When Pt2ZnAl (P4/mmm) is calculated with r2SCAN+rVV10, the bulk modulus is 212 GPa.
When C3H14FGe2InN2O7 (P-1, #2) is calculated with r2SCAN + SOC, the SOC-corrected r2SCAN band gap is 4.11 eV.
We ran r2SCAN meta-GGA on LaAuSi2 (Cmcm, #63) and found that its 5d-projected local density of states at the Fermi level per eV per lanthanum atom is 0.30, its 4f-projected local density of states at the Fermi level per eV per lanthanum atom is 0.093, its 5d-projected local density of states at the Fermi level per eV per gold atom is 0.083 and its 3p-projected local density of states at the Fermi level per eV per silicon atom is 0.20.
When electrons as charge carriers in Cu3NbTe3Se (R3m, #160) is calculated with HSE06 + SOC, the Seebeck coefficient α for a doping density of 1e+18/cm³ at 600 K is -687 μV K⁻¹, the Seebeck coefficient α for a doping density of 1e+19/cm³ at 600 K is -489 μV K⁻¹, the Seebeck coefficient α for a doping density of 1e+20/cm³ at 600 K is -293 μV K⁻¹ and the Seebeck coefficient α for a doping density of 1e+21/cm³ at 600 K is -112 μV K⁻¹.
When the inner-shell 2p electrons of Sc atoms in ScGe2 (Cmcm, #63) (reference: scandium, in space group 194) is calculated with r2SCAN meta-GGA, the core-level binding energy referenced to the Fermi level is 398.40 eV, the core-level shift (CLS) is 0.10 eV, the initial-state core-level shift is -0.16 eV and the final-state contribution to the core-level shift is 0.26 eV.
When Ca2LaNbO6 (R3, #146) (at 16 GPa) is calculated with optB88-vdW, the volume is 13.0 Å^3/atom.
When Sc3Pd4Al4 (Immm, #71) is calculated with r2SCAN meta-GGA, the EFG tensor eigenvalue Vzz for Al is 1.13 ×10²¹ V/m², the EFG asymmetry parameter η at the Al site is 0.31, the Al quadrupolar coupling constant CQ (absolute value) is 4.01 MHz and the maximum aluminum nuclear quadrupole resonance (NQR) frequency is 1.18 MHz.
When half-Heusler TiIrAs is calculated with DFT (PBEsol), the min. optical phonon freq. at Γ (imag. as negative) is 204.9 cm⁻¹ and the signed birefringence (nε − nω) is 0.000.